Simulation summary

r2SCAN+U+rVV10 gives Sr2MnCl6 (space group P21/c) a 3d orbital population per Mn atom (occupied states) of 5.2, a centroid of the occupied Mn 3d PDOS (E_VBM = 0) of -2.75 eV, a 3p orbital population per Cl atom (occupied states) of 5.7 and a centroid of the occupied Cl 3p PDOS (E_VBM = 0) of -2.33 eV.
r2SCAN+rVV10 predicts that trigonal YbTc₂O₈ (space group P-3m1, no. 164) has a 5d orbital population per Yb atom (occupied states) of 0.9, a mean energy of the filled ytterbium 5d states measured from the Fermi level of -6.07 eV, a 4f orbital population per Yb atom (occupied states) of 13.5, a mean energy of the filled ytterbium 4f states measured from the Fermi level of -0.74 eV, a 4d orbital population per Tc atom (occupied states) of 4.2 and a mean energy of the filled technetium 4d states measured from the Fermi level of -7.46 eV.
r2SCAN+rVV10 gives VTe2 (space group P-6m2) a 3d orbital population per V atom (occupied states) of 3.9, a mean energy of the filled vanadium 3d states measured from the Fermi level of -1.81 eV, a 5s orbital population per Te atom (occupied states) of 1.9, a mean energy of the filled tellurium 5s states measured from the Fermi level of -11.26 eV, a 5p orbital population per Te atom (occupied states) of 4.3 and a mean energy of the filled tellurium 5p states measured from the Fermi level of -2.90 eV.
DFT-r2SCAN predicts that tetragonal V₅Mn₄Ru (space group P4/mmm, no. 123) has a 3d orbital population per V atom (occupied states) of 3.9, a mean energy of the filled vanadium 3d states measured from the Fermi level of -2.12 eV, a 3d orbital population per Mn atom (occupied states) of 5.8, a mean energy of the filled manganese 3d states measured from the Fermi level of -2.56 eV, a 4d orbital population per Ru atom (occupied states) of 7.3 and a mean energy of the filled ruthenium 4d states measured from the Fermi level of -3.42 eV.
r2SCAN+rVV10 gives monoclinic KAsSeS (space group Cc, no. 9) a 3p orbital population per K atom (occupied states) of 6.0, a centroid of the occupied K 3p PDOS (E_VBM = 0) of -12.78 eV, a 4s orbital population per As atom (occupied states) of 1.8, a centroid of the occupied As 4s PDOS (E_VBM = 0) of -10.33 eV, a 4p orbital population per As atom (occupied states) of 2.9 and a 4p orbital population per Se atom (occupied states) of 4.5.
DFT-r2SCAN predicts that Hf3Ni4Bi4 (space group I-42m) has a 5d orbital population per Hf atom (occupied states) of 3.1, a centroid of the occupied Hf 5d PDOS (E_VBM = 0) of -2.36 eV, a 3d orbital population per Ni atom (occupied states) of 8.9, a centroid of the occupied Ni 3d PDOS (E_VBM = 0) of -1.99 eV, a 6s orbital population per Bi atom (occupied states) of 1.6 and a centroid of the occupied Bi 6s PDOS (E_VBM = 0) of -11.37 eV.
DFT-r2SCAN gives orthorhombic Mn₅Ru₆Ga (space group Cmmm, no. 65) a 4p orbital population per Ga atom (occupied states) of 2.4 and a mean energy of the filled gallium 4p states measured from the Fermi level of -3.63 eV.
DFT-r2SCAN predicts that Ca6Al7O16 (space group I-43d) has a 3p orbital population per Al atom (occupied states) of 0.7, a mean energy of the filled aluminum 3p states measured from the Fermi level of -7.52 eV, a 2p orbital population per O atom (occupied states) of 5.3 and a mean energy of the filled oxygen 2p states measured from the Fermi level of -6.56 eV.
DFT-r2SCAN predicts that Zr5Pb3Te (space group P63/mcm) has a 4d orbital population per Zr atom (occupied states) of 3.1, a mean energy of the filled zirconium 4d states measured from the Fermi level of -1.90 eV, a 6s orbital population per Pb atom (occupied states) of 1.5, a mean energy of the filled lead 6s states measured from the Fermi level of -9.37 eV, a 6p orbital population per Pb atom (occupied states) of 3.0 and a mean energy of the filled lead 6p states measured from the Fermi level of -2.70 eV.
DFT-r2SCAN gives rhombohedral Cr₉Ru₄ (space group R-3m, no. 166) a 3d orbital population per Cr atom (occupied states) of 5.1, a mean energy of the filled chromium 3d states measured from the Fermi level of -2.31 eV, a 4d orbital population per Ru atom (occupied states) of 7.2 and a mean energy of the filled ruthenium 4d states measured from the Fermi level of -3.03 eV.
r2SCAN+U predicts that Ba2CaAg2CuF14 (space group C2/c) has a 2p orbital population per F atom (occupied states) of 5.7 and a centroid of the occupied F 2p PDOS (E_VBM = 0) of -2.51 eV.
DFT-r2SCAN gives trigonal Sm₂O₂Se (space group P-3m1, no. 164) a 5d orbital population per Sm atom (occupied states) of 1.4, a centroid of the occupied Sm 5d PDOS (E_VBM = 0) of -3.20 eV, a 2p orbital population per O atom (occupied states) of 4.9, a centroid of the occupied O 2p PDOS (E_VBM = 0) of -3.06 eV, a 4p orbital population per Se atom (occupied states) of 4.7 and a centroid of the occupied Se 4p PDOS (E_VBM = 0) of -1.62 eV.
DFT-r2SCAN gives trigonal RbInZrF₆ (space group P-31c, no. 163) a 4d orbital population per Zr atom (occupied states) of 1.5, a centroid of the occupied Zr 4d PDOS (E_VBM = 0) of -5.03 eV, a 2p orbital population per F atom (occupied states) of 5.6 and a centroid of the occupied F 2p PDOS (E_VBM = 0) of -4.02 eV.
DFT-r2SCAN predicts that tetragonal CaPd₂AsP (space group I4mm, no. 107) has a 4d orbital population per Pd atom (occupied states) of 9.3, a mean energy of the filled palladium 4d states measured from the Fermi level of -3.51 eV, a 4s orbital population per As atom (occupied states) of 1.7, a mean energy of the filled arsenic 4s states measured from the Fermi level of -11.76 eV, a 4p orbital population per As atom (occupied states) of 3.9 and a mean energy of the filled arsenic 4p states measured from the Fermi level of -4.12 eV.
r2SCAN+U gives orthorhombic BaYbCo₄O₇ (space group Pna2₁, no. 33) a 3d orbital population per Co atom (occupied states) of 7.1, a centroid of the occupied Co 3d PDOS (E_VBM = 0) of -3.15 eV, a 2p orbital population per O atom (occupied states) of 5.2 and a centroid of the occupied O 2p PDOS (E_VBM = 0) of -3.25 eV.
DFT-r2SCAN gives hexagonal TiNbAlC (space group P-6m2, no. 187) a 3d orbital population per Ti atom (occupied states) of 2.8, a mean energy of the filled titanium 3d states measured from the Fermi level of -2.50 eV, a 4d orbital population per Nb atom (occupied states) of 4.1, a mean energy of the filled niobium 4d states measured from the Fermi level of -2.95 eV, a 3p orbital population per Al atom (occupied states) of 2.2 and a mean energy of the filled aluminum 3p states measured from the Fermi level of -2.79 eV.
r2SCAN+rVV10 predicts that monoclinic C₇H₇IO₃ (space group P2₁/c, no. 14) has a 2p orbital population per C atom (occupied states) of 2.6, a centroid of the occupied C 2p PDOS (E_VBM = 0) of -5.09 eV, a 1s orbital population per H atom (occupied states) of 0.7, a centroid of the occupied H 1s PDOS (E_VBM = 0) of -5.46 eV, a 2p orbital population per O atom (occupied states) of 4.5 and a centroid of the occupied O 2p PDOS (E_VBM = 0) of -3.79 eV.
r2SCAN+rVV10 predicts that orthorhombic Cd₄Te₃S (space group Pmm2, no. 25) has a 3p orbital population per S atom (occupied states) of 5.2 and a centroid of the occupied S 3p PDOS (E_VBM = 0) of -2.79 eV.
r2SCAN+rVV10 gives monoclinic GeCl₂·2H₂O (space group P2₁/c, no. 14) a 4s orbital population per Ge atom (occupied states) of 1.8, a centroid of the occupied Ge 4s PDOS (E_VBM = 0) of -4.77 eV, a 4p orbital population per Ge atom (occupied states) of 1.3, a centroid of the occupied Ge 4p PDOS (E_VBM = 0) of -2.40 eV, a 2p orbital population per O atom (occupied states) of 4.9 and a centroid of the occupied O 2p PDOS (E_VBM = 0) of -5.16 eV.
DFT-r2SCAN predicts that SrCo4In2Ge4 (space group I-42m) has a 4s orbital population per Ge atom (occupied states) of 1.5, a centroid of the occupied Ge 4s PDOS (E_VBM = 0) of -8.60 eV, a 4p orbital population per Ge atom (occupied states) of 2.9 and a centroid of the occupied Ge 4p PDOS (E_VBM = 0) of -3.19 eV.
DFT-r2SCAN gives rhombohedral Sc₄RuPd₂In (space group R-3m, no. 166) a 3d orbital population per Sc atom (occupied states) of 1.8, a mean energy of the filled scandium 3d states measured from the Fermi level of -2.13 eV, a 4d orbital population per Ru atom (occupied states) of 7.6, a mean energy of the filled ruthenium 4d states measured from the Fermi level of -2.05 eV, a 4d orbital population per Pd atom (occupied states) of 9.3 and a mean energy of the filled palladium 4d states measured from the Fermi level of -3.52 eV.
DFT-r2SCAN predicts that orthorhombic perovskite BiInO₃ (space group Pna2₁, no. 33) has a 5p orbital population per In atom (occupied states) of 0.7, a centroid of the occupied In 5p PDOS (E_VBM = 0) of -3.50 eV, a 2p orbital population per O atom (occupied states) of 5.0 and a centroid of the occupied O 2p PDOS (E_VBM = 0) of -2.37 eV.
r2SCAN+U gives K4Pu2Br9 (space group P-3c1) a 3p orbital population per K atom (occupied states) of 6.0, a centroid of the occupied K 3p PDOS (E_VBM = 0) of -14.91 eV, a 6d orbital population per Pu atom (occupied states) of 1.6, a 5f orbital population per Pu atom (occupied states) of 5.6, a centroid of the occupied Pu 5f PDOS (E_VBM = 0) of -1.24 eV and a 4p orbital population per Br atom (occupied states) of 5.5.
DFT-r2SCAN predicts that orthorhombic SrP₆N₁₂H₄ (space group Fmm2, no. 42) has a 3p orbital population per P atom (occupied states) of 1.5, a centroid of the occupied P 3p PDOS (E_VBM = 0) of -6.66 eV, a 2p orbital population per N atom (occupied states) of 4.4, a centroid of the occupied N 2p PDOS (E_VBM = 0) of -3.48 eV, a 1s orbital population per H atom (occupied states) of 0.4 and a centroid of the occupied H 1s PDOS (E_VBM = 0) of -7.20 eV.